* trigonal niobium hemicarbide (Nb$_2$C) [P$\bar{3}$m1, no. 164], -1% biaxial strain parallel to (11$\bar{2}$0): DFT-PBEsol volume 14 Å³/atom
* BaAg3Ga2 [P6/mmm]: DFT (r2SCAN) number of electrons in occupied 4p states per Ga atom 2.5, centroid of the occupied Ga 4p PDOS (E$_F$ = 0) -2.91 eV
* tetragonal AlB$_4$N$_4$As [I$\bar{4}$m2, no. 119], neutral Al$_{As}$ center, 50 atoms per supercell: DFT (r2SCAN) mean radial shift ⟨Δr⟩ of the defect's first neighbours (negative if inward) 0.057 Å, largest host-atom relaxation distance 0.161 Å
* SnB4O7 [Pmn21], interstitial H: DD-RSH-CAM (+/-) charge transition level above the VBM 3.96 eV, (+/-) charge transition level below the CBM 1.93 eV
* tetragonal AlInAg$_2$Te$_4$ [I$\bar{4}$, no. 82], V$_{In}$ center: r2SCAN+rVV10 with HSE06 band edges (2-/3-) charge transition level above the VBM 0.84 eV, (2-/3-) charge transition level below the CBM 0.68 eV
* orthorhombic Bi$_2$Pd$_8$Sc [Immm, no. 71]: DFT (r2SCAN) R at λ = 450 nm 53 %, R at λ = 550 nm 57 %, R at λ = 633 nm 59 %, R at λ = 650 nm 59 %
* tetragonal CrPb$_2$O$_4$ [I4/mmm, no. 139], at the lattice parameters of Ba$_2$CrO$_4$: DFT (r2SCAN) minimum optical phonon frequency ω$_{min}$ at the Γ point (imaginary modes negative) -123.3 cm^-1
* orthorhombic Y$_3$La [Cmmm, no. 65]: DFT (r2SCAN) plasma frequency ω$_p$ 2.90 eV, root-mean-square Fermi velocity 2.92 ×10⁵ m/s, resistivity–mean free path product (ρλ) 18.1 ×10⁻¹⁶ Ω m², smallest principal plasma frequency 2.70 eV, largest intraband plasma frequency 3.25 eV, ρ × λ (best axis) 15.2 ×10⁻¹⁶ Ω m²
* cubic BaF$_2$(111) deposited on orthorhombic MoO$_3$(100): r2SCAN+rVV10 work of separation 0.246 J/m², shortest interfacial contact distance 2.88 Å, dipole potential step across the interface -0.0823 eV
* tetragonal Ga$_2$MgSiN$_4$ [I$\bar{4}$2m, no. 121]: DD-r2SCANH with spin-orbit coupling computed band-gap energy 4.9 eV
* Ta2AuC [R-3m]: DFT (r2SCAN) electric field gradient (EFG) V$_{zz}$ at tantalum nuclei 6.28 ×10²¹ V/m², asymmetry parameter η of the Ta EFG tensor 0.00, abs(C$_Q$) for Ta 481 MHz, highest Ta NQR frequency 103 MHz, asymmetry parameter η of the C EFG tensor 0.00
* rhombohedral lead zirconium oxide [R3c, no. 161]: DFT (r2SCAN) electronic contribution to the dielectric constant 5.50, minimum optical phonon frequency at q = 0 52 cm^-1, maximum zone-center phonon frequency with LO-TO splitting 786 cm^-1 [experiment: PbZrO3 (Pbam): electronic permittivity = 4.8]
* monoclinic ruthenium monosilicide (RuSi) [P2$_1$/c, no. 14]: DFT (r2SCAN) DOS(E$_F$) 0.47 per eV per atom
* monoclinic SnPdSe$_3$ [C2/m, no. 12]: r2SCAN+SOC (remark: The undoped crystal's own electrons and holes change the coefficient by 10 μV/K or more up to 10¹⁹ per cm³ at 900 K, and the second set's often at heavier doping and lower temperature too. Those values hang on the gap, and on giving electrons and holes the same relaxation time. r2SCAN usually makes a gap too narrow) Seebeck coefficient at zero doping and T = 600 K -368 uV/K, Seebeck coefficient at zero doping and T = 900 K -266 uV/K
* monoclinic WLu$_2$O$_6$ [P2/c, no. 13], at T = 300 K: DFT (r2SCAN) median MFP of heat-carrying phonons 52 nm, median velocity of the phonons responsible for heat conduction 2.7 km s⁻¹, median relaxation time τ of the heat carriers 16 ps
* orthorhombic TaZrCrC$_3$ [Imm2, no. 44]: DFT-PBEsol net magnetization 0.3 μB per atom
* monoclinic BiSc$_6$As$_2$P$_3$ [C2/m, no. 12]: DFT (r2SCAN) (remark: metallic, and in good metals electrons carry most of the heat) K/μ 1.59, v$_l$ 5.87 km s⁻¹, transverse acoustic velocity 3.43 km s⁻¹, mean acoustic wave velocity 3.81 km s⁻¹, Debye temperature 413 K, amorphous limit of the lattice thermal conductivity 0.94 W/mK
* monoclinic titanium triselenide (TiSe$_3$) [P2$_1$/m, no. 11]: r2SCAN+rVV10 ρ 5.42 g/cm³, signed distance to the hull of all other phases (positive above) 13 meV/atom, energy of cohesion 4.21 eV atom⁻¹
* rhombohedral B(01$\bar{1}$2) deposited on tetragonal Ba$_2$OTe(001): r2SCAN+rVV10 work of separation 1.12 J/m², shortest interfacial contact distance 2.34 Å, dipole potential step across the interface 2.26 eV
* tetragonal Ni$_4$Zr$_3$Sb$_2$As$_2$ [I$\bar{4}$2m, no. 121]: DFT (r2SCAN) square root of the per-axis mean-square displacement (MSD) of Zr at 298 K 0.064 Å, square root of the per-axis mean-square displacement (MSD) of Ni at 298 K 0.074 Å, square root of the per-axis mean-square displacement (MSD) of Sb at 298 K 0.066 Å, square root of the per-axis mean-square displacement (MSD) of As at 298 K 0.074 Å
* monoclinic ErKP$_2$S$_7$ [P2$_1$/c, no. 14]: DFT (r2SCAN) effective mass of electrons 3.10 mₑ
* GaAlTe3 [Cc], electrons: HSE06+SOC maximum PF/τ at 300 K 4.5 ×10¹⁰ W/(m K² s), maximum PF/τ at 600 K 17 ×10¹⁰ W/(m K² s), maximum PF/τ at 900 K 34 ×10¹⁰ W/(m K² s)
* tetragonal Cu$_2$Zr$_3$Hf [P4/mmm, no. 123]: DFT (r2SCAN) nearest-neighbour bond length d(Zr–Cu) 2.83 Å, nearest-neighbour bond length d(Hf–Zr) 3.14 Å
* tetragonal VTa$_2$O$_6$ [P4$_2$/mnm, no. 136], +2% biaxial strain parallel to (100): LAK (remark: not the ground state) maximum spin magnetic moment on a single atom 2.510 Bohr magnetons